Calculated properties

Compound  Symmetry  Functional  Result
NaCl-type scandium monosulfide  -  LDA  volume of the conventional unit cell 132.2 Å³; number of atoms in the cell 8
TaMo2Si2C5  No. 156  SevenNet-l3i5 (machine-learned potential)  unit cell volume (10 atoms) 120.6 Å³
Y2CI  No. 164  rev-vdW-DF2  cell volume V 201.3 Å³; number of formula units Z 2
VMo2NbS8  P2/m  r2SCAN  unit cell volume (Z = 1) 212.3 Å³
nickel ruthenium arsenide NiRuAs  No. 129  r2SCAN  volume of the unit cell 78.54 Å³; number of formula units Z 2
intermetallic CrCo3Ni12  No. 123  r2SCAN  volume of the conventional unit cell (Z = 1) 172.2 Å³
intermetallic TiIrRhAl  No. 119  HSE06  volume of the conventional unit cell 111.9 Å³; number of atoms in the cell 8
VCoGe2  P4/nmm  HSE06  cell volume 106.1 Å³; number of formula units Z 2